Simulation summary

α-F$_{2}$HK (No. 140) by PBE+D3 → highest Γ-point phonon frequency including LO-TO splitting 1762 1/cm